* Te (P3$_1$21, #152), shear strain of +1.5% between the [0001] and [1$\bar{1}$00] directions: r2SCAN meta-GGA lowest optical phonon at the zone centre (negative if imaginary) 81.21 cm⁻¹
* Sc$_6$Ag$_5$Sn (Immm, #71): r2SCAN meta-GGA mean Bader basin volume (Sc) 12.2 Å³, mean Bader basin volume (Ag) 27.7 Å³, mean Bader basin volume (Sn) 32.6 Å³
* Li$_3$HfV$_2$Se$_6$ (C2/m, #12): r2SCAN meta-GGA nearest neighbours (V–Se) 2.60 Å, nearest neighbours (Hf–Se) 2.65 Å, nearest neighbours (Li–Se) 2.71 Å
* Gd$_2$Ta$_2$O$_7$Cl$_2$ (C2/m, #12): r2SCAN meta-GGA largest spin moment within a sphere 6.88 μB
* SrPt$_4$Si$_{12}$ (Im$\bar{3}$, #204): r2SCAN meta-GGA plasma frequency 3.87 eV, rms Fermi velocity 4.33 ×10⁵ m/s, resistivity times mean free path 15.4 ×10⁻¹⁶ Ω m²
* NiRh$_2$Cu (Pmm2, #25): r2SCAN + SOC orbital moments (spins along b, Ni) 0.055 μB, orbital moments (spins along c, Ni) 0.054 μB, orbital moments (spins along c, Cu) 0.004 μB
* Sc2MgN (P63/mmc): DFT (PBEsol) net magnetic moment 0.0 μB per atom
* Ag$_3$TaSSe$_3$ (R3m, #160), ε$_{biax}$ = -0.75% in the (0001) plane: r2SCAN meta-GGA lowest optical phonon at the zone centre (negative if imaginary) 35.25 cm⁻¹, mean electronic relative permittivity 4.892, long-wavelength refractive index (mean over directions) 2.212